Computed values

Within r²SCAN, MoPtRh in Imm2, #44 is found to have an average QTAIM atomic volume of Mo of 12.7 Å^3, an average QTAIM atomic volume of Rh of 14.6 Å^3 and an average QTAIM atomic volume of Pt of 16.7 Å^3.

Within r²SCAN, Ba₃O₇Pd₂ in I4/mmm, #139 is found to have an average QTAIM atomic volume of Ba of 22.3 Å^3, an average QTAIM atomic volume of Pd of 10.8 Å^3 and an average QTAIM atomic volume of O of 12.4 Å^3.

Within r²SCAN, Zr3Fe2Co in P4/mmm is found to have an average QTAIM atomic volume of Zr of 14.5 Å^3, an average QTAIM atomic volume of Fe of 18.3 Å^3 and an average QTAIM atomic volume of Co of 18.5 Å^3.

GaAlO2 in R-3m was studied in r²SCAN, where its average QTAIM atomic volume of Ga equals 14.5 Å^3, its average QTAIM atomic volume of Al equals 3.1 Å^3 and its average QTAIM atomic volume of O equals 11.8 Å^3.

BiClF₈ in P-1, #2 was studied in r2SCAN+rVV10, where its average QTAIM atomic volume of Bi equals 11.7 Å^3, its average QTAIM atomic volume of Cl equals 14.0 Å^3 and its average QTAIM atomic volume of F equals 14.8 Å^3.

AuS₃Se₂Y₆ in C2/m, #12 was studied in r²SCAN, where its average QTAIM atomic volume of Y equals 15.6 Å^3, its average QTAIM atomic volume of Au equals 35.7 Å^3, its average QTAIM atomic volume of Se equals 30.9 Å^3 and its average QTAIM atomic volume of S equals 28.0 Å^3.

Within r²SCAN, AuC₂Ta₃ in P6₃/mmc, #194 is found to have an average QTAIM atomic volume of Ta of 12.1 Å^3, an average QTAIM atomic volume of Au of 22.6 Å^3 and an average QTAIM atomic volume of C of 11.4 Å^3.

IK₄P in Pnma, #62 was studied in r2SCAN+rVV10, where its average QTAIM atomic volume of K equals 25.7 Å^3, its average QTAIM atomic volume of P equals 59.8 Å^3 and its average QTAIM atomic volume of I equals 65.6 Å^3.

Within r2SCAN+rVV10, C10H20N2NiS4 in P21/c is found to have an average QTAIM atomic volume of N of 11.0 Å^3, an average QTAIM atomic volume of H of 6.7 Å^3, an average QTAIM atomic volume of Ni of 12.9 Å^3, an average QTAIM atomic volume of C of 8.9 Å^3 and an average QTAIM atomic volume of S of 27.7 Å^3.

Within r²SCAN, AgRh₂Zr in P4/mmm, #123 is found to have an average QTAIM atomic volume of Zr of 12.5 Å^3, an average QTAIM atomic volume of Rh of 17.7 Å^3 and an average QTAIM atomic volume of Ag of 16.0 Å^3.

Within r2SCAN+rVV10, C₁₄H₁₂MnN₂O₄S in P-1, #2 is found to have an average QTAIM atomic volume of N of 12.9 Å^3, an average QTAIM atomic volume of H of 5.8 Å^3, an average QTAIM atomic volume of Mn of 10.8 Å^3, an average QTAIM atomic volume of C of 9.3 Å^3, an average QTAIM atomic volume of O of 15.3 Å^3 and an average QTAIM atomic volume of S of 26.3 Å^3.

C₃Mo₂Nb₂ in C2/m, #12 was studied in r²SCAN, where its average QTAIM atomic volume of Nb equals 12.2 Å^3, its average QTAIM atomic volume of Mo equals 14.5 Å^3 and its average QTAIM atomic volume of C equals 10.5 Å^3.

Within r2SCAN+rVV10, MnPS₄ in P-1, #2 is found to have an average QTAIM atomic volume of Mn of 10.6 Å^3, an average QTAIM atomic volume of P of 10.1 Å^3 and an average QTAIM atomic volume of S of 26.3 Å^3.

Ca2Ir2AlSn3 in Cm was studied in r²SCAN, where its average QTAIM atomic volume of Ca equals 13.9 Å^3, its average QTAIM atomic volume of Ir equals 29.6 Å^3, its average QTAIM atomic volume of Al equals 11.0 Å^3 and its average QTAIM atomic volume of Sn equals 25.0 Å^3.

Within r2SCAN+rVV10, C₁₂H₈O₂N₄ in C2/m, #12 is found to have an average QTAIM atomic volume of C of 9.8 Å^3, an average QTAIM atomic volume of H of 5.5 Å^3, an average QTAIM atomic volume of O of 15.3 Å^3 and an average QTAIM atomic volume of N of 12.0 Å^3.

Within r2SCAN+rVV10, AgKTe₃Ti in P2₁/m, #11 is found to have an average QTAIM atomic volume of K of 21.6 Å^3, an average QTAIM atomic volume of Ag of 20.8 Å^3, an average QTAIM atomic volume of Ti of 11.3 Å^3 and an average QTAIM atomic volume of Te of 39.7 Å^3.

TiZn2Al in P4/mmm was studied in r²SCAN, where its average QTAIM atomic volume of Ti equals 11.4 Å^3, its average QTAIM atomic volume of Zn equals 16.7 Å^3 and its average QTAIM atomic volume of Al equals 14.3 Å^3.

Within r²SCAN, RbMgRhF6 in Imma is found to have an average QTAIM atomic volume of Rb of 29.4 Å^3, an average QTAIM atomic volume of Mg of 4.4 Å^3, an average QTAIM atomic volume of Rh of 12.1 Å^3 and an average QTAIM atomic volume of F of 14.7 Å^3.

As₃Cu₃Sm₂ in Pnma, #62 was studied in r²SCAN, where its average QTAIM atomic volume of Sm equals 18.2 Å^3, its average QTAIM atomic volume of Cu equals 13.7 Å^3 and its average QTAIM atomic volume of As equals 24.1 Å^3.

Within r²SCAN, Ti5MnIr4 in P4/mmm is found to have an average QTAIM atomic volume of Ti of 9.0 Å^3, an average QTAIM atomic volume of Mn of 15.4 Å^3 and an average QTAIM atomic volume of Ir of 21.0 Å^3.

Within r²SCAN, Ir₃Sn₂Zr₂ in R3m, #160 is found to have an average QTAIM atomic volume of Zr of 13.4 Å^3, an average QTAIM atomic volume of Ir of 22.8 Å^3 and an average QTAIM atomic volume of Sn of 19.0 Å^3.

Sc3Ir in Immm was studied in r²SCAN, where its average QTAIM atomic volume of Sc equals 15.3 Å^3 and its average QTAIM atomic volume of Ir equals 35.3 Å^3.

Within r²SCAN, ScAg2Ga2 in R-3m is found to have an average QTAIM atomic volume of Sc of 12.0 Å^3, an average QTAIM atomic volume of Ag of 19.8 Å^3 and an average QTAIM atomic volume of Ga of 18.6 Å^3.

Within r2SCAN+rVV10, C22H14Cl2F4N6O2Zn in C2 is found to have an average QTAIM atomic volume of Zn of 12.0 Å^3, an average QTAIM atomic volume of C of 9.0 Å^3, an average QTAIM atomic volume of O of 18.5 Å^3, an average QTAIM atomic volume of N of 14.5 Å^3, an average QTAIM atomic volume of H of 5.6 Å^3 and an average QTAIM atomic volume of Cl of 32.7 Å^3.